Simulation summary

- Cr4Rh5Ir4 (space group I4/m): r2SCAN meta-GGA distance to the convex hull 43 meV/atom, cohesive energy per atom 5.51 eV per atom, DOS(EF) 0.86 per eV per atom, band value of the electronic specific heat coefficient 26.4 mJ/(mol K²), D_calc 13.93 g/cm3, ΔEf with SOC -0.162 eV per atom